Formula  Space group  Case  Method  Remark  Result  expt.
cooperite (PtS)  -  native S interstitial (S_i), in the growth regime where the defect forms most readily  r2SCAN with HSE06 band edges  -  charge-state +2 formation energy (EF at the VB maximum) 2.16 eV; charge-state +1 formation energy (EF at the VB maximum) 2.88 eV; charge-state 0 formation energy (EF at the VB maximum) 3.62 eV  -
Ti5RhIr4  P4/mmm  -  r2SCAN  -  N(EF) with SOC 0.93 per eV per atom; atomisation energy per atom including spin-orbit effects 6.31 eV per atom  -
ZnNaPO4  No. 14  Al replacing Zn (AlZn)  DD-RSH-CAM  -  charge-state transition level (+1/-1) referenced to the VBM 8.03 eV; charge-state transition level (+1/-1) under the CBM 0.98 eV  -
LiKO  No. 64  -  r2SCAN+D3(BJ)  -  lowest zone-center optical phonon frequency (negative if imaginary) 40.88 cm^-1; one-third of the trace of the high-frequency dielectric tensor 2.844; n∞ (orientational average) 1.687  -
GeSi3  P-4m2  -  r2SCAN  -  average volume per atom 20.7 Å³ per atom  -
BaKSb  No. 216  -  PBEsol  -  static dielectric constant κ 9.8  -
Al5Cu  No. 123  -  r2SCAN+rVV10  -  bulk elastic modulus 104 GPa  -
MgHfTi  P4/nmm  -  r2SCAN  -  mean Mg Bader volume 14.3 Å3; mean Hf Bader volume 31.7 Å3; mean Ti Bader volume 16.2 Å3  -
RuCoAs4  No. 10  -  r2SCAN  -  ΔE_hull 21 meV per atom; cohesive energy (E_coh) 4.09 eV per atom; theoretical density 7.90 g/cm3  -
LaP5  No. 11  -  r2SCAN with spin–orbit coupling  The undoped crystal's own electrons and holes change the coefficient by 10 μV/K or more up to 10¹⁸ per cm³ at 300 K, up to 10¹⁹ at 600 K and up to 10²⁰ at 900 K, and the second set's often at heavier doping and lower temperature too. Those values, of which some even have their sign reversed, hang on the gap, and on giving electrons and holes the same relaxation time. r2SCAN usually makes a gap too narrow. HSE06 gives these bands a gap of 0.61 eV  undoped electrical conductivity over relaxation time along the third principal axis at 300 K 0.0036 ×10¹⁸ per Ω m s; undoped electrical conductivity over relaxation time along the third principal axis at 600 K 0.19 ×10¹⁸ per Ω m s; undoped electrical conductivity over relaxation time along the third principal axis at 900 K 0.83 ×10¹⁸ per Ω m s  -
Al2Ge2O7  No. 15  antisite Al on the Ge sublattice (AlGe)  HSE06  -  charge-state transition level (+1/0) referenced to the VBM 0.88 eV; charge-state transition level (+1/0) under the CBM 4.74 eV; charge-state transition level (0/-1) referenced to the VBM 1.45 eV; charge-state transition level (0/-1) under the CBM 4.17 eV  -
C14H10O2N4  No. 2  -  r2SCAN+rVV10 shifted to the HSE06 gap  -  principal refractive index at 589 nm (10° from b) 1.66; 589 nm refractive index along an indicatrix axis inclined at 27° to a 1.91; refractive index at 589 nm at 35° to the c axis 2.01  -
LaNi3Sn2  P-62m  -  r2SCAN  -  N(EF) with SOC 0.59 per eV per atom  -
SnGa2MgAs4  No. 121  -  HSEsol  -  high-frequency dielectric constant 10.45; minimum optical phonon frequency at q = 0 71 cm^-1; frequency of the highest optical mode at the Γ point (LO–TO splitting included) 338 cm^-1  -
PuNpCsCl6  No. 163  -  r2SCAN+U  -  closest Np–Cl contact distance 2.77 angstrom; closest Pu–Cl contact distance 2.86 angstrom; closest Cs–Cl contact distance 3.52 angstrom  -
Na2Co2F7  C2/m  -  r2SCAN+U  -  average electron effective mass 12.00 m₀  -
AlInF6  No. 148  -  r2SCAN  -  specific isochoric heat capacity cv at T = 298 K 0.619 kJ/(kg K)  -
Ni2TiMgSb2  No. 122  -  r2SCAN  -  specific isochoric heat capacity cv at T = 298 K 0.319 kJ/(kg K)  -
Ga2ZnMg6  No. 12  -  r2SCAN  -  spectral reflectance R(λ) at 450 nm 85 %; spectral reflectance R(λ) at 550 nm 85 %; spectral reflectance R(λ) at 633 nm 84 %; spectral reflectance R(λ) at 650 nm 84 %  -
FeVSb  No. 216  -  r2SCAN  -  theoretical density 7.56 g/cm3; formation energy ΔEcp relative to the most competing phases 66 meV per atom; cohesive energy (E_coh) 4.09 eV per atom; electronic density of states at the Fermi level N(EF) 0.22 per eV per atom  -
BiSn2Mg4  No. 11  -  r2SCAN  -  ρλ along the worst axis 27.2 ×10⁻¹⁶ Ω m²  -
C15H17NO4  P-1  -  r2SCAN+rVV10  -  hole mass along the a-axis 3.9 m₀  -
RuP2O7  No. 2  -  r2SCAN  -  elastic stiffness constant C11 166 GPa; elastic stiffness constant C12 51.7 GPa; elastic stiffness constant C13 59.5 GPa; elastic stiffness constant C22 104 GPa; elastic stiffness constant C23 67.7 GPa; elastic stiffness constant C33 115 GPa  -
CuAg2Sc3  No. 164  -  MACE-MPA-0 (machine-learned potential)  -  lowest zone-center optical phonon frequency (negative if imaginary) 53.74 cm^-1  -
UVSe3  Pnma  -  r2SCAN  -  magnitude of the U spin magnetic moment with spin-orbit coupling 2.10 μ_B; magnitude of the V spin magnetic moment with spin-orbit coupling 2.27 μ_B; total spin mag. moment incl. SO coupling 4.89 μB per formula unit  -
Mg3As2  No. 142  -  r2SCAN+rVV10  -  theoretical density 3.15 g/cm3; formation energy ΔEcp relative to the most competing phases 16 meV per atom; cohesive energy (E_coh) 3.08 eV per atom  Mg3As2 (Mn2O3 type, Ia-3): density 3.148 g/cm³
TaCsOBrF3  No. 1  -  r2SCAN+D3(BJ)  without LO-TO splitting  top zone-centre optical mode 632 cm^-1  -
NiSc4Si8  No. 25  -  r2SCAN  -  imaginary part of the interband dielectric function at 0.5 eV 74; imaginary part of the interband dielectric function at 0.75 eV 45; imaginary part of the interband dielectric function at 1 eV 31; imaginary part of the interband dielectric function at 1.25 eV 20; imaginary part of the interband dielectric function at 1.5 eV 18; imaginary part of the interband dielectric function at 2 eV 21  -
Co2CuRb4O7  No. 2  -  r2SCAN+U  -  electric field gradient (EFG) Vzz at copper nuclei -3.69 ×10²¹ V/m²; copper electric field gradient (EFG) asymmetry parameter 0.05; absolute value of eQV_zz/h at the copper nucleus 19.6 MHz; highest-frequency Cu NQR line 9.83 MHz; electric field gradient (EFG) Vzz at cobalt nuclei -7.26 ×10²¹ V/m²; cobalt electric field gradient (EFG) asymmetry parameter 0.29  -
amorphous Ni71Hf15Al14  -  -  r2SCAN  a learned potential made the glass; some cells are partly ordered  mass per unit volume 9.66 g/cm3  -
Sc6C2O  C2/m  -  r2SCAN  -  unscreened plasma frequency 2.63 eV; root-mean-square Fermi velocity 2.88 ×10⁵ m/s; figure of merit ρ0λ 21.2 ×10⁻¹⁶ Ω m²; lowest free-carrier plasma energy 1.34 eV; maximum plasma energy ħω_p 3.39 eV; product of resistivity and electron mean free path along the most favourable axis 12.7 ×10⁻¹⁶ Ω m²  -
ZnP4  No. 14  -  r2SCAN  -  ΔHf -0.15 eV per atom  -